{"compound": "Mn3Co3GeSiP", "space_group": "#174", "method": "r2SCAN meta-GGA", "bulk elastic modulus [GPa]": 178}
{"compound": "Hf2FeSi", "space_group": "Cmcm", "method": "PBEsol+DMFT", "largest persistent d-electron local moment in the paramagnet [Bohr magnetons]": 0.330, "maximum equal-time d-shell moment [Bohr magnetons]": 1.709, "quasiparticle mass enhancement factor m*/mb": 1.346}
{"compound": "SrCa2N2", "space_group": "#164", "system": "holes", "method": "HSE06 with spin–orbit coupling", "max. power factor/τ (T = 300 K) [×10¹⁰ W/(m K² s)]": 19, "max. power factor/τ (T = 600 K) [×10¹⁰ W/(m K² s)]": 43, "max. power factor/τ (T = 900 K) [×10¹⁰ W/(m K² s)]": 54}
{"compound": "Ag2ZnIn2S5", "space_group": "#8", "system": "lithium dopant on a zinc site (Li_Zn)", "method": "r²SCAN, against HSE06's band edges", "energy of the defect's acceptor level (E_VBM = 0) [eV]": 0.13, "deepest defect transition level, from the nearer of the VBM and CBM [eV]": 0.13}
{"compound": "non-crystalline tantalum aluminum hafnium oxide (Ta0.4Al0.31Hf0.29O2.045)", "method": "r²SCAN+rVV10", "remark": "a learned potential made the glass", "average Al Born effective charge Z* [e]": 3.07, "average Hf Born effective charge Z* [e]": 5.00, "average O Born effective charge Z* [e]": -2.29, "average Ta Born effective charge Z* [e]": 5.80}
{"compound": "lithium metaniobate (LiNbO3)", "space_group": "#62", "method": "r2SCAN meta-GGA", "CBM effective mass [m_0]": 0.67}
{"compound": "Ruddlesden-Popper BaLa2Fe2O7", "method": "r²SCAN+U", "elastic shear modulus [GPa]": 80.2, "E [GPa]": 206, "Poisson ratio": 0.28, "mass density [g/cm^3]": 6.57, "bulk modulus of elasticity [GPa]": 159, "universal elastic anisotropy (AU)": 0.15}
{"compound": "V5Mo4Ni", "space_group": "#123", "method": "r²SCAN with spin–orbit coupling", "spin-only magnetisation [T]": 0.12}
{"compound": "PmTb3N4", "space_group": "P2/c", "method": "r²SCAN shifted to the HSE06 gap", "remark": "4f levels left out", "theoretical absorption onset relative to the band gap [eV]": 0.20, "direct optical absorption onset E_onset at 10 μm⁻¹ [eV]": 1.07, "α_direct at λ = 589 nm [per μm]": 22, "ideal PCE at 0.5 μm absorber thickness (direct transitions only) [%]": 21.7}
{"compound": "HfTaN2", "space_group": "#57", "method": "r2SCAN meta-GGA", "modulus of the tantalum nuclear quadrupole coupling e²Qq/h [MHz]": 370, "highest ν_NQR(Ta) [MHz]": 77.7}
{"compound": "KTlInTiCl6", "space_group": "#146", "system": "+2% (11-20) biaxial strain", "method": "DFT (PBEsol)", "theoretical band-gap energy [eV]": 0.00}
{"compound": "MgCd2Sc6Zn3", "space_group": "#65", "method": "DFT (PBEsol)", "E_form [eV per atom]": -0.31}
{"compound": "InAs(100) with an YAs overlayer", "method": "r²SCAN with HSE06 band edges", "remark": "this method failed a lab check: a barrier's change between two contacts on one III–V crystal; this method failed a lab check: a barrier's change between two nitrides or other such compounds on Si or Ge", "n-type SBH [eV]": -0.0836, "p-type SBH [eV]": 0.333}
{"compound": "Zn2PdF6", "space_group": "P-31m", "method": "r2SCAN meta-GGA", "elastic stiffness constant C11 [GPa]": 161, "elastic stiffness constant C12 [GPa]": 95.1, "elastic stiffness constant C13 [GPa]": 83.1, "elastic stiffness constant C33 [GPa]": 101, "elastic stiffness constant C44 [GPa]": 46.7, "elastic stiffness constant C15 [GPa]": -10.8}
{"compound": "MnInAl", "space_group": "Pmmm", "method": "HSE06 hybrid DFT", "magnetization M [μ_B/atom]": 0.00}
{"compound": "Au5Se", "space_group": "#189", "method": "DFT (PBEsol)", "elastic stiffness coefficient c33 [GPa]": 205.0, "elastic stiffness coefficient c44 [GPa]": 18.05, "isotropically averaged Drude plasma energy [eV]": 4.022, "ħω_p,ab [eV]": 3.127, "Drude plasma energy ħω_p along the c axis [eV]": 5.383, "ρ × λ (directional average) [10⁻¹⁶ Ω m²]": 25.27}
{"compound": "MnCr2O8", "space_group": "#147", "method": "GW (G0W0 from r²SCAN)", "theoretical minimum direct band gap [eV]": 2.88, "theoretical band gap with SOC [eV]": 2.78, "absolute energy difference between the majority- and minority-spin VBMs [eV]": 0.17, "energy separation between the spin-up and spin-down conduction band minima [eV]": 0.08, "quasiparticle weight at the valence band maximum": 0.67, "QP renormalization factor Z_CBM": 0.68}
{"compound": "SrRh2Zn5", "space_group": "#71", "method": "r2SCAN meta-GGA", "orbital-resolved DOS at EF for Sr 4d (eV⁻¹ per Sr atom)": 0.49, "orbital-resolved DOS at EF for Rh 4d (eV⁻¹ per Rh atom)": 0.38, "orbital-resolved DOS at EF for Zn 3d (eV⁻¹ per Zn atom)": 0.008}
{"compound": "Ag3CuIn4Te8", "space_group": "P-4", "system": "electrons", "method": "r²SCAN with spin–orbit coupling", "remark": "The undoped crystal's own electrons and holes change the coefficient by 10 μV/K or more up to 10¹⁸ per cm³ at 600 K and up to 10¹⁸ at 900 K, and the second set's often at heavier doping and lower temperature too. Those values hang on the gap, and on giving electrons and holes the same relaxation time. r2SCAN usually makes a gap too narrow. HSE06 gives these bands a gap of 0.77 eV", "Seebeck coefficient at 300 K and a carrier concentration of 1e+18 cm⁻³ [μV K⁻¹]": -143, "Seebeck coefficient at 300 K and a carrier concentration of 1e+19 cm⁻³ [μV K⁻¹]": -50}
{"compound": "silver(I) selenite (Ag2SeO3)", "space_group": "#14", "system": "hydrogen in an interstitial position (H_i), chemical potential limit: equilibrium with host decomposition phases", "method": "r²SCAN with HSE06 band edges", "remark": "further charges may be stable", "formation energy with the Fermi level at midgap [eV]": 1.11}
{"compound": "LuTi8O6", "space_group": "P2/m", "system": "(102) surface", "method": "r2SCAN meta-GGA", "specific surface energy [J/m^2]": 1.56}
{"compound": "spinel sodium wolframate", "method": "PBE0", "theoretical minimum direct band gap [eV]": 7.45}
{"compound": "TiCrP", "space_group": "P-62m", "method": "r2SCAN meta-GGA", "Curie point temperature [K]": 62, "magnetic ordering temperature in the mean-field approximation [K]": 68, "ΘCW [K]": 68, "total magnon bandwidth W_mag [meV]": 171}
{"compound": "Sc4RhCo2Mg", "space_group": "R-3m", "system": "on the lattice of Sc4RhCo2Zn", "method": "r²SCAN+rVV10", "N(E) within ~0.2 eV of EF [states/eV per atom]": 0.359}
{"compound": "NiP5O14", "space_group": "P21/c", "method": "HSE06 hybrid DFT", "largest unsigned sphere-projected magnetic moment among nickel sites [Bohr magnetons]": 1.79, "largest unsigned sphere-projected magnetic moment among oxygen sites [Bohr magnetons]": 0.36}
{"compound": "AgGaI2Br2", "space_group": "#1", "method": "r²SCAN+rVV10", "E_form [eV per atom]": -0.62}
{"compound": "Pb2SnSTe2", "space_group": "#156", "method": "TPSSh", "V/N [Å³/atom]": 31.0}
{"compound": "Ag4Mg2InGa", "space_group": "P4/mmm", "method": "HSE06 hybrid DFT", "remark": "without LO-TO splitting", "highest Γ-point phonon frequency [1/cm]": 227}
{"compound": "ScSnH", "space_group": "#62", "method": "HSE06 hybrid DFT", "theoretical band-gap energy [eV]": 0.00}
{"compound": "CdCl2-type cadmium dibromide", "space_group": "#166", "method": "r²SCAN with spin–orbit coupling", "valence-band spin splitting [meV]": 0.00, "VB spin-splitting coefficient α [eV Å]": 0.00, "spin-splitting energy ΔE (CB) [meV]": 0.00, "SOC-induced spin-splitting parameter α (conduction band) [eV Å]": 0.00}
{"compound": "LiBC", "space_group": "P63/mmc", "method": "r2SCAN meta-GGA", "bulk elastic modulus [GPa]": 159}
{"compound": "Rb5Cr2S6", "space_group": "#15", "method": "r²SCAN+rVV10", "ΔE_hull [meV atom⁻¹]": 68, "cohesive energy (E_coh) [eV per atom]": 3.50, "mass density [g/cm^3]": 2.87}